Calculated properties

ZnWNF5 (P4) by r²SCANh → cell volume 119.2 Å³, number of formula units Z 1, volume per atom 14.90 Å³
LiSn₂Tm (Cmcm, orthorhombic) by r²SCAN → conventional cell volume (16 atoms) 365.3 Å³
SSiY₂ (I4₁/amd, tetragonal) by r²SCAN → unit cell volume (Z = 4) 372.5 Å³
CdPbS₃Sn (Pm, monoclinic) by r²SCAN → unit cell volume 294.0 Å³, number of formula units Z 2, volume per atom 24.50 Å³
InS (I4/mcm) by DFT-LDA → cell volume V 371.6 Å³, number of atoms in the cell 16
RbPbTlBr6 (P312) by GGA-PBEsol → unit cell volume 355.3 Å³, number of atoms in the cell 9
FeScAlVN4 (P4mm) by r²SCAN → unit cell volume (8 atoms) 76.08 Å³
Rh₄Ru₅ (R-3m, rhombohedral) by r²SCAN+rVV10 → conventional cell volume (hexagonal axes, 27 atoms) 364.5 Å³, volume per atom 13.50 Å³
Zr2TiN (Immm) by MACE-MPA-0 (machine-learned potential) → conventional cell volume (Z = 2) 137.3 Å³
C₄Ge₂PbSi₅ (R3, rhombohedral) by r²SCAN → unit cell volume (hexagonal axes) 528.5 Å³, number of formula units Z 3, volume per atom 14.68 Å³
PtTi₃ (Pm-3n, cubic) by HSE → unit cell volume (Z = 2) 125.8 Å³
TiCr2Ag9 (P4/mmm) by r²SCAN → cell volume V (12 atoms) 207.5 Å³, volume per atom 17.30 Å³